Calculated properties

Mg2CdS3 (Fdd2), Ni on Mg's site, site 8a at 0 0 0 by r2SCAN with HSE06 band edges (remark: further charges may be stable) -> emission FWHM at 300 K for electron capture in charge state +1 0.37 eV
BiSc2O2 (I4/mmm) by isotropic Eliashberg theory in PBEsol -> isotropic Eliashberg T_c 0.6 K
theta-aluminium oxide, H–F complex (H_i–F_O) by HSE -> total magnetic moment in charge state +2 0 Bohr magnetons, total magnetic moment in charge state 0 0 Bohr magnetons, total magnetic moment in charge state -2 0 Bohr magnetons
cubic strontium selenide (100) on rhombohedral Bi2Te2S(0001) by r2SCAN+rVV10 -> work of separation 0.30 J/m^2, smallest cross-interface atomic separation 3.58 angstrom
AgCuAl2S4 (I-4) by r²SCAN -> shear modulus μ 28 GPa, elastic modulus (E) 76 GPa
Ba2TiSnS6 (Fm-3m) by GGA-PBEsol -> B_0 71 GPa
Ti2GeSi3 (C222_1) by r²SCAN -> spectral reflectance R(λ) at 450 nm 47 %, spectral reflectance R(λ) at 550 nm 50 %, spectral reflectance R(λ) at 633 nm 50 %, spectral reflectance R(λ) at 650 nm 50 %
LuB4 (P4/mbm) by r²SCAN -> CIE L* 65, a* (CIELAB colour) 6, CIE 1976 b* coordinate 3, C*_ab 7
sulvanite-type copper tantalum sulfide(100) surface, half a plane of Cu termination above 2 S, from the bulk band edges by r²SCAN -> conduction band minimum below the vacuum level 2.65 eV
Ni(VO)2(PO4)2·4H2O (I4/m), neutral P vacancy, P-rich by r2SCAN+U -> formation energy before relaxation 14.36 eV, change in total magnetization -5 Bohr magnetons
C49 zirconium disilicide (010) on orthorhombic iron diphosphide (101) by r2SCAN+rVV10 -> smallest cross-interface atomic separation 2.50 angstrom, interface dipole barrier -1.57 eV
ZnBeSe2 (P-4m2), electrons by HSE06+SOC -> thermopower at 900 K for a doping level of 1e+18 cm⁻³ -630 μV/K, thermopower at 900 K for a doping level of 1e+19 cm⁻³ -434 μV/K, thermopower at 900 K for a doping level of 1e+20 cm⁻³ -247 μV/K, thermopower at 900 K for a doping level of 1e+21 cm⁻³ -108 μV/K
Ta5Nb7 (Cmmm) by r²SCAN -> σ_abs/V for a small spherical nanoparticle in water at λ = 400–700 nm 15 μm²/μm³, σ_abs/V for a small spherical nanoparticle in water at λ = 700–1350 nm 4.3 μm²/μm³
HfPtGe2 (P4/nmm) by GGA-PBEsol -> lowest optical phonon frequency at Γ (imaginary shown as negative) 66.06 cm-1
La2CoAlO6 (R-3), absolute temperature 300 K by r2SCAN+U -> κ_L,a 5.0 W/mK, b-axis lattice thermal conductivity 5.0 W/mK, lattice thermal conductivity along the c axis 6.7 W/mK
Ba2Zn3As2O2 (I4/mmm) by r²SCAN -> As 4p electron count per atom (filled states) 4.7, centroid of the occupied As 4p PDOS (E_VBM = 0) -2.43 eV, O 2p electron count per atom (filled states) 5.3, centroid of the occupied O 2p PDOS (E_VBM = 0) -3.01 eV
Ca2Sc3GaB4O14 (R3) by GGA-PBEsol -> conduction-band effective mass 0.66 m_e
PdVSe4 (C2/m) by HSE -> calculated electronic band gap 0.00 eV
strontium pyrotantalate (C2/m) by r²SCAN -> elastic modulus c44 36.3 GPa, elastic modulus c55 38.6 GPa, elastic modulus c66 21.6 GPa, elastic modulus c15 -20.2 GPa, elastic modulus c25 12.7 GPa, elastic modulus c35 -3.9 GPa
Cu2MgAlSe4 (I-42m) by r²SCAN -> bare plasma frequency ω_pl 2.15 eV, root mean square (RMS) electron velocity on the Fermi surface 2.48 ×10⁵ m/s, ρλ 29.2 ×10⁻¹⁶ Ω m², lowest Drude plasma frequency 1.66 eV, ħω_p (max) 2.36 eV, ρ × λ (best axis) 25.0 ×10⁻¹⁶ Ω m²
Li3VO4 (Pmn21) by r²SCAN -> n_a 1.755, refractive index for light polarized along the b axis 1.723, refractive index for light polarized along the c axis 1.773
silicon(IV) oxide (Cmcm) by r2SCAN shifted to the HSE06 gap -> photon energy hν at the 1 per micron onset of direct absorption 9.12 eV, calculated onset–gap separation (E_onset − E_gap) 1.88 eV, photon energy hν at the 10 per micron onset of direct absorption 9.54 eV, α_dir(589 nm) 0.00 per μm, ideal solar cell efficiency η (thickness L = 0.5 μm, direct absorption) 0.0 %
Ni0.625Cr0.375O (Fm-3m), random alloy by r2SCAN+U (remark: The cell didn't keep the structure that is given, since it was strained by 9%, so its values are those of a distorted form) -> ΔH_mix 56.6 meV atom⁻¹, alloy interaction parameter 0.483 eV per shared site, calculated density 6.01 g/cm³
P63mc CdS(0001)B on C2/c Bi2Se3O10(100), fit 2 by r2SCAN+rVV10 with HSE06 band edges -> valence band offset (CdS relative to Bi2Se3O10) 2.24 eV, conduction band offset (CdS relative to Bi2Se3O10) -0.260 eV